Ni₅SiZn₂ in I4/mmm; r2SCAN meta-GGA; bare Drude plasma energy 4.78 eV; smallest eigenvalue of the unscreened plasma frequency tensor 4.23 eV; lowest plasmon energy 16.48 eV; plasmonic quality factor −ε_1/ε_2 at 633 nm 0.53; fraction of incident sunlight absorbed by an opaque specimen 38 %; luminous transmittance T_lum for a 10 nm thin film 30 %
AgAu₂Pd in P4/mmm; r2SCAN meta-GGA; bare Drude plasma energy 6.95 eV; smallest eigenvalue of the unscreened plasma frequency tensor 6.48 eV; plasmonic quality factor −ε_1/ε_2 at 633 nm 0.68; fraction of incident sunlight absorbed by an opaque specimen 31 %; luminous transmittance T_lum for a 10 nm thin film 32 %; energy width ΔE of the hyperbolic window 0.00 eV
Hg₂La₃ in I4/mmm; r2SCAN meta-GGA; bare Drude plasma energy 3.48 eV; smallest eigenvalue of the unscreened plasma frequency tensor 2.31 eV; lowest plasmon energy 8.66 eV; plasmonic quality factor −ε_1/ε_2 at 633 nm 0.39; fraction of incident sunlight absorbed by an opaque specimen 36 %; luminous transmittance T_lum for a 10 nm thin film 24 %
Ge₃S₄SeY₈ in R3̄m; r2SCAN meta-GGA; bare Drude plasma energy 3.64 eV; lowest plasmon energy 16.52 eV; fraction of incident sunlight absorbed by an opaque specimen 62 %; luminous transmittance T_lum for a 10 nm thin film 46 %; energy width ΔE of the hyperbolic window 0.00 eV; interband ε_2 averaged over 800–2500 nm 5.7
HfInPt in P6̄2c; r2SCAN meta-GGA; bare Drude plasma energy 1.56 eV; smallest eigenvalue of the unscreened plasma frequency tensor 0.95 eV; lowest plasmon energy 13.60 eV; fraction of incident sunlight absorbed by an opaque specimen 47 %; luminous transmittance T_lum for a 10 nm thin film 17 %; energy width ΔE of the hyperbolic window 0.00 eV
CuGa₄PdSc₂ in Amm2; r2SCAN meta-GGA; bare Drude plasma energy 3.38 eV; smallest eigenvalue of the unscreened plasma frequency tensor 2.41 eV; lowest plasmon energy 14.34 eV; fraction of incident sunlight absorbed by an opaque specimen 44 %; luminous transmittance T_lum for a 10 nm thin film 22 %; energy width ΔE of the hyperbolic window 0.00 eV
Ga₄Pd₈Y in I4/mmm; r2SCAN meta-GGA; bare Drude plasma energy 4.67 eV; plasmonic quality factor −ε_1/ε_2 at 633 nm 0.34; fraction of incident sunlight absorbed by an opaque specimen 35 %; luminous transmittance T_lum for a 10 nm thin film 27 %; energy width ΔE of the hyperbolic window 0.00 eV; interband ε_2 averaged over 800–2500 nm 41
La2Pd2Pt in Immm; r2SCAN meta-GGA; bare Drude plasma energy 4.05 eV; smallest eigenvalue of the unscreened plasma frequency tensor 3.67 eV; lowest plasmon energy 10.98 eV; fraction of incident sunlight absorbed by an opaque specimen 49 %; luminous transmittance T_lum for a 10 nm thin film 34 %; energy width ΔE of the hyperbolic window 0.00 eV